[r2SCAN with HSE06 band edges] Sr4Hf3SnO12 [P-1], V_Hf, 1b site (0, 0, 0.5), under growth conditions most favorable to the defect: formation energy with Fermi level at valence band top (charge 0) = 6.88 eV, formation energy with Fermi level at valence band top (charge -3) = 11.91 eV, formation energy with Fermi level at valence band top (charge -4) = 13.86 eV
[r2SCAN with HSE06 band edges] AgGaSiS4 [I-4], V_Ag, optimal growth conditions for forming the defect (remark: further charges may be stable): formation energy with Fermi level at valence band top (charge +1) = 1.41 eV, formation energy with Fermi level at valence band top (charge 0) = 1.25 eV, formation energy with Fermi level at valence band top (charge -1) = 1.54 eV
[r2SCAN with HSE06 band edges] BaLa2O4 [Fd-3m], La_i, optimal growth conditions for forming the defect (remark: further charges may be stable): formation energy with Fermi level at valence band top (charge +3) = -7.88 eV, formation energy with Fermi level at valence band top (charge +2) = -3.84 eV
[r2SCAN with HSE06 band edges] 15R-zinc sulphide, N_S, Wyckoff site 3a, (x, y, z) = (0, 0, 0.32), atomic chemical potentials minimizing the defect formation energy (remark: further charges may be stable): formation energy with Fermi level at valence band top (charge -1) = 3.17 eV
[r2SCAN with HSE06 band edges] ordered In0.5Ga0.5N [Pmc21], N_i, in equilibrium with the competing phases the host would decompose into: formation energy with Fermi level at valence band top (charge +2) = 1.50 eV, formation energy with Fermi level at valence band top (charge +1) = 1.99 eV, formation energy with Fermi level at valence band top (charge 0) = 3.43 eV, formation energy with Fermi level at valence band top (charge -1) = 5.56 eV
[r2SCAN with HSE06 band edges] MgHgZn2S4 [I-42m], Zn on Mg's site, in the growth that favours it most (remark: further charges may be stable): formation energy with Fermi level at valence band top (charge +2) = -0.18 eV, formation energy with Fermi level at valence band top (charge 0) = -0.04 eV
[r2SCAN with HSE06 band edges] calcium monophosphide [P-62m], C_P, Wyck. 2e, frac. coords 0 0 0.3, defect's lowest-energy growth limit: formation energy with Fermi level at valence band top (charge +1) = 2.57 eV, formation energy with Fermi level at valence band top (charge 0) = 2.90 eV, formation energy with Fermi level at valence band top (charge -1) = 3.69 eV
[r2SCAN with HSE06 band edges] BaGeOF4 [Pbcm], O_i, optimal growth conditions for forming the defect: formation energy with Fermi level at valence band top (charge 0) = 3.13 eV, formation energy with Fermi level at valence band top (charge -1) = 6.75 eV, formation energy with Fermi level at valence band top (charge -2) = 10.09 eV